YNiBC (P4/nmm) | DFT (r2SCAN) | temperature coefficient of resistance (TCR) at 300 K 0.46 % per K | electrical resistivity at 77 K 1.4 μΩ-cm | 300 K resistivity of a 8 nm line along the most conductive of the three axes 43 μΩ-cm | 300 K current-weighted mean free path of conduction electrons 17 nm | Drude lifetime τD at T = 300 K 25 fs | κel at 300 K from the Wiedemann–Franz relation 43 W/m·K